Computed values

Formula  Space group  Method  Conventional cell volume [Å³]  Number of formula units Z
Si5C4Ge  I-4  r²SCAN  240.8  2